Calculations on TiFe3 (P4/mmm) with r2SCAN meta-GGA yield a calculated density of 7.20 g/cc.
With r2SCAN meta-GGA, we obtain for BaNiAs2 (Fmm2) a calculated density of 6.06 g/cc.
Calculations on InCr(BO3)2 (R-3) with r²SCAN+U yield a calculated density of 4.94 g/cc and a formation energy with respect to competing phases of -1 meV/atom.
With r2SCAN meta-GGA, we obtain for Li8TaO6 (P-1) a calculated density of 4.27 g/cc, a formation energy with respect to competing phases of 91 meV/atom and a cohesive energy per atom of 4.69 eV/atom.
With r2SCAN meta-GGA, we obtain for B2O3 (Pbcn) a calculated density of 3.09 g/cc, a formation energy with respect to competing phases of 23 meV/atom and a cohesive energy per atom of 6.70 eV/atom. When B2O3 (amorphous) is measured, the density is 1850 kg/m³. When B2O3 (phase not stated) is measured, the cohesive energy is 754.43 kcal/mol (single crystal, atomization enthalpy at 298.15 K).
Calculations on zincblende MgSe (F-43m) with r²SCAN+rVV10 yield a calculated density of 3.29 g/cc, a formation energy with respect to competing phases of 24 meV/atom and a cohesive energy per atom of 3.71 eV/atom. Measurements on MgSe (phase not stated) find a cohesive energy of 662 kJ/mol (heats of formation). Measurements on MgSe (rock salt, Fm-3m) find a density of 4.21 g/cm³.
With r2SCAN meta-GGA, we obtain for Be5Te3Se2 (C2) a calculated density of 4.78 g/cc, a formation energy with respect to competing phases of 28 meV/atom and a cohesive energy per atom of 3.71 eV/atom.
With r²SCAN+rVV10, we obtain for amorphous Al37Sr35Si28 oxynitride with 15% N (remark: a learned potential made the glass) a mass density (ρ) of 3.493 g/cc, a Young's modulus of 88.427 GPa, an average number of nearest neighbors per cation of 5.028, an average bond length of 2.153 Å and a ΔEf of -2.921 eV/atom.
Calculations on NaLiZnSnS4 (I-4) with r²SCAN+rVV10 yield a calculated density of 3.13 g/cc, a formation energy with respect to competing phases of 68 meV/atom and a cohesive energy per atom of 3.50 eV/atom.
Calculations on Sr8CaCu7F32 (Immm) with r²SCAN+U yield a calculated density of 4.33 g/cc and a formation energy with respect to competing phases of 18 meV/atom.
With r2SCAN meta-GGA, we obtain for Co4As3S5 (R3) a calculated density of 6.03 g/cc.
Calculations on TlSe (Fm-3m) with r²SCAN+rVV10 yield a calculated density of 8.85 g/cc, a formation energy with respect to competing phases of 30 meV/atom, a cohesive energy per atom of 2.87 eV/atom and a DOS(EF) of 0.54 per eV per atom. In the lab, TlSe (tetragonal, I4/mcm) shows a density of 8.2 g/cm³.
With r²SCAN+rVV10, we obtain for LiSrAlF6 (P-31c) a calculated density of 3.48 g/cc, a formation energy with respect to competing phases of 7 meV/atom and a cohesive energy per atom of 5.30 eV/atom. Experiment gives it a density of 3.45 g/cm³ (trigonal, 300 K).
With r2SCAN meta-GGA, we obtain for Mg5O3 (P-3m1) a calculated density of 2.85 g/cc, a formation energy with respect to competing phases of 26 meV/atom, a cohesive energy per atom of 4.34 eV/atom and a DOS(EF) of 0.09 per eV per atom.
With r²SCAN+rVV10, we obtain for InSb4Te7 (P-3m1) a calculated density of 6.43 g/cc, a formation energy with respect to competing phases of 19 meV/atom, a cohesive energy per atom of 2.78 eV/atom and a DOS(EF) of 0.26 per eV per atom.
With r2SCAN meta-GGA, we obtain for Y2Ti3B2 (P2/m) a calculated density of 4.52 g/cc, a formation energy with respect to competing phases of 59 meV/atom, a cohesive energy per atom of 5.40 eV/atom and a DOS(EF) of 0.72 per eV per atom.